Computed values

| Formula | Symmetry | Case | Theory | Remark | Result | measured |
|---|---|---|---|---|---|---|
| SiSn | Fm-3m | -1.5% equibiaxial strain in (001) | MACE-MPA-0 (machine-learned potential) | - | strain energy 5.297 meV/atom; average of the two in-plane principal stresses (tension taken as positive) -2.685 GPa | - |
| TiTaNb2 | P4mm | - | DFT-PBEsol | without LO-TO splitting | ω_max(Γ) 234 1/cm | - |
| barium oxide (BaO) | P63/mmc | - | DFT-HSE06 | - | calculated bandgap 3.49 eV | BaO (phase not stated): band gap 3.8 eV (123 to 303 K) |
| TiPd2Pt | I4/mmm | - | DFT-r2SCAN | - | net magnetic moment μ 0.00 μB/atom | - |
| CuHgSI | Pmc21 | - | r2SCAN+D4 | - | density 6.82 g/cm³; energy relative to competing phases 43 meV/atom | CuHgSI (orthorhombic, low-temperature): density 6.71 g/cm³ |
| CoTeCl | P63/mmc | - | r2SCAN+rVV10 | - | density 5.42 g/cm³; energy relative to competing phases 162 meV/atom; atomisation energy per atom 3.41 eV atom⁻¹ | - |
| TiWSb2O8 | P1 | - | r2SCAN+rVV10 | - | volume per atom 12.8 Å³/atom | - |
| K3BaMgSn | P3m1 | - | DFT-r2SCAN | - | formation enthalpy -0.28 eV atom⁻¹ | - |
| TiSiC2 | R3m | - | DFT-PBEsol | - | lowest zone-center optical phonon frequency (negative if imaginary) 164.4 1/cm; direction-averaged optical dielectric constant 13.29; long-wavelength index of refraction (isotropic average) 3.645 | - |
| Na5TiNb3O12 | P3 | - | DFT-PBEsol | - | formation enthalpy -2.49 eV atom⁻¹ | - |
| Ti3O4 | Fd-3m | - | DFT-r2SCAN | - | net magnetic moment μ 0.00 μB/atom | - |
| TiInN2 | C2/m | - | MACE-MPA-0 (machine-learned potential) | - | polycrystalline shear modulus in the Voigt-Reuss-Hill approximation 74.95 GPa; E_Hill 198.3 GPa | - |